Calculated properties

Task: estimate the r2SCAN result for Sr2CaAl (space group P4/mmm).
Answer: cell volume V 159.7 Å³ and number of formula units Z 1

Q: What does r2SCAN give for MgHf2O5 (space group Cmcm)?
A: The cell volume V is 423.7 Å³, the number of atoms in the cell is 32 and the volume per atom is 13.24 Å³.

Q: What does HSE06 give for RbGeCl3 (space group R-3)?
A: The cell volume V (hexagonal axes, Z = 6) is 1179 Å³.

Task: estimate the vdW-DF-C09 result for CrMoPt6 (space group P-6m2).
Answer: cell volume V 118.1 Å³ and number of formula units Z 1

Task: estimate the PBEsol result for Ba2SrZr3O9 (space group P4/mmm).
Answer: cell volume V (Z = 1) 216.9 Å³

Task: estimate the vdW-DF-cx result for RbKSn2Sb2 (space group P4mm).
Answer: cell volume V 233.5 Å³ and number of atoms in the cell 6

Q: What does PBEsol give for CsSr2O6I (space group R-3)?
A: The cell volume V (hexagonal axes, Z = 3) is 529.2 Å³.

Q: What does PBEsol give for BAlAsSb (space group R3m)?
A: The cell volume V (hexagonal axes) is 247.1 Å³, the number of atoms in the cell is 12 and the volume per atom is 20.60 Å³.

Task: estimate the r2SCAN result for TaIr3Al2 (space group P4/mmm).
Answer: cell volume V 85.34 Å³ and number of atoms in the cell 6

Q: What does LDA give for GaAl3N3P (space group Amm2)?
A: The cell volume V (16 atoms) is 199.4 Å³.

Task: estimate the r2SCAN result for rock-salt ZrN.
Answer: cell volume V (Z = 4) 96.48 Å³

Q: What does PBE give for LaOs2B2C (space group I4/mmm)?
A: The cell volume V (Z = 2) is 159.6 Å³.

Q: What does r2SCAN give for TaNi6In (space group P4/mmm)?
A: The cell volume V is 98.10 Å³ and the number of atoms in the cell is 8.

Q: What does r2SCAN give for La2Sc2As2O (space group I4/mmm)?
A: The cell volume V is 297.1 Å³ and the number of atoms in the cell is 14.

Task: estimate the r2SCAN result for Ta5W4Sn (space group R-3m).
Answer: cell volume V (hexagonal axes, Z = 3) 519.6 Å³ and volume per atom 17.32 Å³

Q: What does SCAN give for ordered Hf0.6Zr0.4N (space group R-3m)?
A: The cell volume V (hexagonal axes, 30 atoms) is 348.9 Å³.